Simulation summary

At the PET-OMAD-S (machine-learned potential) level, RbSnInCl6 (space group P312) shows a conventional cell volume (9 atoms) of 298.5 Å³.
At the r²SCAN+rVV10 level, hexagonal lanthanum rhodium selenide (LaRhSe) (space group P63/mmc) shows a conventional cell volume (Z = 2) of 127.7 Å³ and a volume per atom of 21.28 Å³.